Calculated properties

Formula & Symmetry & Case & Method & Remark & ΔH$_f$ [eV per atom] & experiment \\
\hline
monoclinic SrFe$_2$(SO$_3$)$_4$ & P2/m & - & r²SCAN+U & - & -1.68 & - \\
orthorhombic HfRhPb & Pnma & - & vdW-DF2 & doubtful: it includes the strain energy of another functional's geometry & -0.09 & - \\
K5FeO4 & Pbca & - & r²SCAN+U & - & -1.54 & - \\
orthorhombic WVO$_4$ & Pbcn & - & WC & not the ground state; doubtful: it includes the strain energy of another functional's geometry & -2.26 & - \\
tetragonal La$_4$CBi$_2$ & I4/mmm & - & r²SCAN+rVV10 & - & -0.82 & - \\
orthorhombic BaCu$_2$Ge$_3$O$_9$·H$_2$O & Cmcm & - & r²SCAN+U & - & -1.75 & - \\
tetragonal Co$_2$TiSi$_2$ & I4/mmm & - & HSE06 & - & -0.46 & - \\
rhombohedral V$_2$WTa$_2$ & R-3m & - & LDA & doubtful: it includes the strain energy of another functional's geometry & 0.03 & - \\
tetragonal Sc$_2$PtAl$_4$Si$_2$ & I4/mmm & - & SevenNet-0 (machine-learned potential) & - & -0.72 & - \\
triclinic ScMoSbO$_6$ & P-1 & - & r²SCAN & - & -2.41 & - \\
trigonal Pb$_2$(BO$_3$)Br & P321 & - & HSE06 & - & -1.68 & - \\
orthorhombic Sr$_6$PdAu$_2$ & Pnnm & - & r²SCAN & - & -0.53 & - \\
cubic Ba$_3$SiO & Pm-3m & - & r²SCAN & - & -1.38 & - \\
tetragonal Ra$_2$PuS$_6$ & P4$_2$/nmc & - & r²SCAN+rVV10 & - & -1.73 & - \\
trigonal Ru$_9$Ir$_7$ & P3m1 & - & SevenNet-0 (machine-learned potential) & - & 0.03 & - \\
orthorhombic SiP & Cmc2$_1$ & cell and ions relaxed in r2SCAN+rVV10 & RPA & - & -0.18 & formation enthalpy = -0.321 eV/atom (298 K) \\
monoclinic KBa$_2$WO$_6$ & P2$_1$/c & - & r²SCAN & - & -2.52 & - \\
AgAsO3 & C2/c & - & r²SCAN & - & -0.95 & - \\
monoclinic Na$_2$MgMnF$_6$ & P2$_1$/c & - & r²SCAN+U & - & -3.25 & - \\
orthorhombic V$_3$PtC & Imma & - & r²SCAN & - & -0.55 & - \\
orthorhombic BaCaCdSe$_3$ & Cmcm & - & r²SCAN+rVV10 & - & -1.79 & - \\
monoclinic Ca$_3$MgCdO$_5$ & Cm & - & r²SCAN & - & -2.73 & - \\
orthorhombic ordered Sr$_{0.5}$Ca$_{0.5}$VO$_3$ & Pmc2$_1$ & - & r²SCAN & - & -3.02 & - \\
rhombohedral LaNiRh$_4$Sn$_2$ & R-3m & - & r²SCAN & - & -0.51 & - \\